Computed values

HSE06 gives Li<sub>3</sub>AlGeO<sub>5</sub> (Pna2<sub>1</sub>) a calculated least direct gap of 6.09 eV and a calculated band gap with spin-orbit coupling of 6.05 eV.
r²SCAN predicts that intermetallic ScNbFe<sub>4</sub> (F-43m) has a field gradient Vzz (Sc) of 0.00 ×10²¹ V/m², a field gradient Vzz (Nb) of 0.00 ×10²¹ V/m², a field gradient Vzz (Fe) of -6.09 ×10²¹ V/m² and a field gradient's asymmetry (Fe) of 0.00.